Calculated properties

CuZn(110)/Mg-terminated KMgF3(001) (cubic perovskite structure); r2SCAN+rVV10 (remark: this method failed a lab check: a work of adhesion's change between two substrates); W_sep: 0.44 J/m2; work of adhesion (lesser of the work of separation and twice the metal surface energy): 0.44 J/m2; contact angle: 137 degrees
Cu(H3PO4)2(H2PO4)2 (P-1); r2SCAN+U+rVV10; avg. Bader vol. (Cu): 9.5 Å^3; avg. Bader vol. (H): 1.4 Å^3; avg. Bader vol. (P): 2.8 Å^3; avg. Bader vol. (O): 15.6 Å^3